DFT results

crystal  symmetry  method  remark  result
BaPbTi2O6  P4/mmm  MACE-MPA-0 (machine-learned potential)  -  unit cell volume 128.5 Å³; number of atoms in the cell 10
Ruddlesden-Popper Sr2TiO4  #139  r2SCAN+rVV10  -  unit cell volume 188.6 Å³; number of atoms in the cell 14; volume per atom 13.47 Å³
AgCoCu2Al6  #156  PET-OMat-S (machine-learned potential)  -  unit cell volume 152.7 Å³; number of formula units Z 1
CsHoCoSe3  #63  r2SCAN+rVV10  -  unit cell volume 696.2 Å³; number of atoms in the cell 24
Cu8Fe2O5(PO4)4  #5  r2SCAN+U  -  unit cell volume (Z = 2) 830.9 Å³
Al4N3P  #8  HISS  -  unit cell volume 198.3 Å³; number of formula units Z 2
Zr2SnPtS8  #12  GFN1-xTB (tight binding)  -  unit cell volume (Z = 2) 486.0 Å³; volume per atom 20.25 Å³
orthorhombic Tl2Ba2CuO6  #64  PBE+D3  -  unit cell volume 731.0 Å³; number of atoms in the cell 44
B6NP4As  #156  HSE06 hybrid DFT  -  unit cell volume (12 atoms) 131.5 Å³
Cs2Se2O5  Cm  r2SCAN+rVV10  -  unit cell volume 374.8 Å³; number of formula units Z 2
Sr2PbSi3O9  #2  r2SCAN meta-GGA  -  unit cell volume 434.7 Å³; number of atoms in the cell 30
Ba7CuAl17Se32  #1  r2SCAN meta-GGA  -  unit cell volume 1634 Å³; number of atoms in the cell 57
MoSiC2  #160  DFT-LDA  -  unit cell volume (hexagonal axes) 135.1 Å³; number of atoms in the cell 12; volume per atom 11.26 Å³
Sr2Mg2ZnGa3Si4  Cm  r2SCAN meta-GGA  -  unit cell volume 490.7 Å³; number of formula units Z 2; volume per atom 20.45 Å³
HfTe2  #164  r2SCAN+rVV10  -  unit cell volume 92.70 Å³; number of formula units Z 1
Y2MgP  #166  r2SCAN+rVV10  -  unit cell volume (hexagonal axes) 325.9 Å³; number of atoms in the cell 12
Sm2Mo2C3  #12  r2SCAN meta-GGA  -  unit cell volume 218.5 Å³; number of atoms in the cell 14
SrNiCo2O6  #2  r2SCAN+U  -  unit cell volume (Z = 2) 236.8 Å³
V4Co7Ge6  #229  MACE-MPA-0 (machine-learned potential)  -  unit cell volume (Z = 2) 435.6 Å³
trigonal Se  P3121  r2SCAN+D3(BJ)  doubtful: two programs disagree under rev-vdW-DF2  unit cell volume 81.03 Å³; number of atoms in the cell 3
NbBr5  P-1  r2SCAN-L  -  unit cell volume (12 atoms) 395.6 Å³
CaMgBiCl  #166  r2SCAN+D4  -  unit cell volume (hexagonal axes, Z = 6) 673.3 Å³
MoSe3  P-1  r2SCAN+rVV10  -  unit cell volume 337.3 Å³; number of formula units Z 4
MoSiAs  P4/nmm  DFT (PBE)  -  unit cell volume 93.49 Å³; number of formula units Z 2; volume per atom 15.58 Å³